Tm2AlSi2 (thulium aluminum silicide) (#71) was studied in r2SCAN, where its plasma energy (a) equals 3.9 eV, its plasma energy (b) equals 5.5 eV and its plasma energy (c) equals 3.2 eV.
Fe6Ga2B (iron gallium boride) (#189) was studied in PBEsol, where its plasma energy (carriers by spin, majority) equals 3.5 eV, its states at Fermi level (carriers by spin, majority) equals 0.25 per eV per atom, its electron phonon coupling lambda (carriers by spin, majority) equals 0.24, its transport electron phonon coupling (carriers by spin, majority) equals 0.25, its plasma energy (carriers by spin, minority) equals 1.8 eV and its states at Fermi level (carriers by spin, minority) equals 0.66 per eV per atom.